{"formula": "Nd2Zn5Sn", "sg": "Cmcm", "xc": "r2SCAN meta-GGA", "superconducting gap without 4f moments [meV]": 0.044, "London penetration depth without 4f moments [nm]": 78, "coherence length without 4f moments [nm]": 1400, "Sommerfeld coefficient with phonon enhancement [mJ/(K² mol of formula units)]": 11, "states of both spins at Fermi level [per eV per atom]": 0.40, "plasma energy [eV]": 3.0}